First-principles data

[r2SCAN] rhombohedral LiSr₃TaO₆ (space group R3̄c): separation between the self-trapped electron level and the bottom of the conduction band = 1.23 eV, energy gain on self-trapping of an excess electron = 0.33 eV, self-trapping energy EST of an electron polaron on a metal or metalloid atom = 0.33 eV